DFT results

At the hybrid DFT (HSE06) level, AcClHI (R3m) shows a calculated lowest direct bandgap of 4.94 eV, a calculated E<sub>g</sub>^SOC of 4.56 eV and a calculated smallest same-k valence-to-conduction gap with SOC of 4.63 eV. At the r²SCAN+rVV10 level, ordered Mg<sub>0.2</sub>Cd<sub>0.8</sub>S (R3m) shows a V<sub>zz</sub>(Mg) of 0.012 ×10²¹ V/m², a (V<sub>xx</sub> − V<sub>yy</sub>)/V<sub>zz</sub> at the Mg site of 0.00, an absolute value of the nuclear quadrupole coupling constant of magnesium of 0.060 MHz and a frequency of the uppermost Mg NQR line of 0.018 MHz. At the DFT (r2SCAN) level, a freestanding sheet of S<sub>4</sub>Se<sub>2</sub>Sn<sub>3</sub> shows an E<sub>vac</sub> − E<sub>CBM</sub> of 5.18 eV. At the DFT (r2SCAN) level, Ga<sub>4</sub>PtRh<sub>5</sub> (P4/mmm) shows a N(E<sub>F</sub>) of 0.59 per eV per atom. At the DFT (r2SCAN) level, the (101) surface of K2AlF5 (P4/mmm) (ending in half a plane of KF over 2 F) shows a Δz of surface K (positive away from the slab center) of -0.10 angstrom and a Δz of surface F (positive away from the slab center) of -0.03 angstrom. At the r²SCAN+rVV10 level, Pm-3m AuZn(110)/Fm-3m SrS(100) (remark: this method failed a lab check: work of separation) shows a work of separation W<sub>sep</sub> of 0.691 J/m². According to HSE06 with spin–orbit coupling, hole carriers in Ca<sub>3</sub>Ga<sub>3</sub>O<sub>14</sub>SbSi<sub>2</sub> (P321) (remark: The holes are so heavy that they may hop rather than move in bands, which the calculation assumes) has a thermopower at 600 K for a doping level of 1e+18 cm⁻³ of 848 uV/K, a thermopower at 600 K for a doping level of 1e+19 cm⁻³ of 649 uV/K, a thermopower at 600 K for a doping level of 1e+20 cm⁻³ of 451 uV/K and a thermopower at 600 K for a doping level of 1e+21 cm⁻³ of 253 uV/K. At the GAM level, a (001) film of La3Ga2Ge4 (about 8 Å thick (on the ordered crystal's own axes), with Zn for the outermost Ga) shows an electronic density of states near the Fermi level (within about 0.2 eV) of 0.510 states/eV per atom. According to DFT (r2SCAN), the CaGeSr (101) surface (Pnma) has a surface energy of 0.74 J/m². At the r²SCAN+rVV10 level, Cd<sub>2</sub>MgSe<sub>3</sub> (Imm2) (at T = 300 K) shows a grain-interior phonon thermal conductivity parallel to a at 100 nm grain size of 3.1 W/(m·K), an intragrain lattice thermal conductivity along b for a grain size of 100 nm of 2.1 W/(m·K) and a phonon thermal conductivity in the c direction inside one 100 nm grain of 2.3 W/(m·K). At the r²SCAN+U level, Cr3BO6 (Pnma) shows a mean phonon frequency ⟨ω⟩ for Cr atoms of 323 cm^-1, a mean phonon frequency ⟨ω⟩ for B atoms of 800 cm^-1 and a mean phonon frequency ⟨ω⟩ for O atoms of 534 cm^-1. According to DFT (r2SCAN), Li<sub>3</sub>O<sub>6</sub>Rh<sub>2</sub>Tl (C2/m) has an effective electron mass in the b direction of 0.81 m0, an electron effective mass along a direction 9° from [101] of 0.94 m0 and an electron effective mass along a direction 13° from [10−1] of 1.1 m0. At the r²SCAN shifted to the HSE06 gap level, O<sub>3</sub>Rh<sub>2</sub> (Pbcn) shows a calculated excess of the optical onset over the energy gap of 0.05 eV, an E<sub>onset</sub> (direct absorption, α = 10/μm) of 2.98 eV, an absorption coefficient at 589 nm from direct transitions of 0.00 per μm and an ideal solar cell efficiency for a 0.5 μm thick absorber with direct absorption only of 10.3 %. According to a dielectric-dependent hybrid with spin–orbit coupling, the CaHfO<sub>3</sub>/Ca<sub>0.5</sub>Pb<sub>0.5</sub>HfO<sub>3</sub> interface, strained to KNbO<sub>3</sub> (001) has a VBO (CaHfO<sub>3</sub> − Ca<sub>0.5</sub>Pb<sub>0.5</sub>HfO<sub>3</sub>) of -1.41 eV, a calculated energy gap of CaHfO<sub>3</sub> of 6.68 eV and a calculated energy gap of Ca<sub>0.5</sub>Pb<sub>0.5</sub>HfO<sub>3</sub> of 4.34 eV. At the G0W0@r²SCAN level, HfSnTe4 (Cmc21, #36) (against: InP) shows a bandgap calculated with G0W0 of 0.70 eV. According to hybrid DFT (HSE06), Cl<sub>8</sub>Na<sub>3</sub>Tc (C222) has a calculated band gap in one spin channel of 3.30 eV. According to r²SCAN with spin–orbit coupling, CrMn<sub>3</sub>Se<sub>8</sub> (R-3m) has a MCA constant of 0.42 MJ/m³, a magnetic anisotropy energy (MAE) of 0.17 meV per magnetic atom, an anisotropy field B<sub>a</sub> of 2.1 T, a magnetic hardness parameter of 1.43, a theoretical maximum energy product of 52 kJ/m³ and a spin contribution to the magnetization of 0.51 T. According to DFT (r2SCAN), Ba<sub>2</sub>CuO<sub>2</sub>Se<sub>2</sub>Zn (P3m1) (at T = 300 K) has a κ<sub>L</sub>,a of 2.7 W/(m·K), a lattice thermal conductivity along the b axis of 2.7 W/(m·K) and a lattice thermal conductivity along the c axis of 1.5 W/(m·K). At the DFT (r2SCAN) level, CCr<sub>4</sub>Ga<sub>2</sub>N (P-3m1) shows a N(E<sub>F</sub>) of 0.48 per eV per atom. At the PBEsol, with HSE06's band energies level, BeCdS<sub>2</sub> (I-42d) (carriers: electrons) shows a share of electron resistivity from LA and TA phonon scattering (nearest 5%) of 0.00 % and a HSE06 electron DOS effective mass of 0.28 m0. According to DFT (r2SCAN), ZnCrTeO6 (P-31c) has a vibrational Helmholtz free energy at 50 K of 74 meV per atom, a vibrational Helmholtz free energy at 100 K of 72 meV per atom, a vibrational Helmholtz free energy at 200 K of 65 meV per atom, a vibrational Helmholtz free energy at 298 K of 50 meV per atom, a vibrational Helmholtz free energy at 600 K of -28 meV per atom and a vibrational Helmholtz free energy at 1000 K of -186 meV per atom. At the r²SCAN+rVV10 level, C16H19I3N2 (C2/m) shows a distance between the nearest carbon and hydrogen atoms of 1.08 angstrom, a shortest C–C distance of 1.36 angstrom, a distance between the nearest carbon and nitrogen atoms of 1.36 angstrom and a shortest I–I distance of 2.92 angstrom. At the GW (G0W0@r²SCAN) level, F<sub>3</sub>Y (Pm-3m) shows a calculated lowest direct bandgap of 12.10 eV, a Z<sub>VBM</sub> of 0.80, a QP weight at the CBM of 0.91, a calculated E<sub>g</sub>^SOC of 11.67 eV and a calculated smallest same-k valence-to-conduction gap with SOC of 12.07 eV. At the r²SCAN+rVV10 level, CuILa (P-3m1) shows a Re(ε) at 633 nm of 1.1 and an imaginary part of the dielectric function at 633 nm of 3.5. According to DFT (r2SCAN), the AlCo<sub>2</sub>U<sub>2</sub> (100) surface (P4/mbm) (terminated by half a layer of Al over Co) has a work function φ of 3.91 eV. At the DFT (r2SCAN) level, Ti6AlSb (Amm2) shows a magnetic moment per atom of 0.00 Bohr magnetons per atom. At the DFT (r2SCAN) level, Ag<sub>3</sub>Pd<sub>2</sub>Sr<sub>3</sub> (Cmcm) shows a ρλ figure of merit along the worst transport axis of 32.4 ×10⁻¹⁶ Ω m². According to DFT (r2SCAN), CCuNb<sub>2</sub> MAX phase has an imaginary part of the dielectric constant due to interband transitions at 0.5 eV of 47, an imaginary part of the dielectric constant due to interband transitions at 0.75 eV of 41, an imaginary part of the dielectric constant due to interband transitions at 1 eV of 33, an imaginary part of the dielectric constant due to interband transitions at 1.25 eV of 24, an imaginary part of the dielectric constant due to interband transitions at 1.5 eV of 24 and an imaginary part of the dielectric constant due to interband transitions at 2 eV of 19. At the DFT (r2SCAN) level, Bi<sub>3</sub>Ge<sub>2</sub>Pt<sub>4</sub> (C2/m) shows a free-carrier plasma frequency of 4.73 eV, an RMS Fermi velocity of 7.36 ×10⁵ m/s, a ρ<sub>0λ</sub> product of 16.9 ×10⁻¹⁶ Ω m², a lowest Drude plasma frequency of 3.06 eV, a max. plasma freq. of 5.89 eV and a ρλ product along the best axis of 11.8 ×10⁻¹⁶ Ω m². According to r²SCAN+rVV10, the NiSi<sub>2</sub>(111)–1L-GeS interface (remark: the sheet didn't stay whole) has an energy per unit area to separate the interface into unrelaxed slabs of 1.29 J/m², a vertical distance between the monolayer and the surface of 2.26 angstrom, a work function Φ of the contact of 4.70 eV and an E<sub>vac</sub>(with sheet) − E<sub>vac</sub>(without sheet) of -0.210 eV. According to rev-vdW-DF2, ordered PbS<sub>0.75</sub>Se<sub>0.25</sub> (Pmm2) has a reciprocal of the direction-averaged inverse hole effective mass of 0.252 m0. According to r²SCAN+rVV10 with HSE06 band edges, Fm-3m NaBr(100) on Pnma GeSe(100) has a VBO (NaBr − GeSe) of -1.99 eV and a CBO (NaBr − GeSe) of 2.02 eV.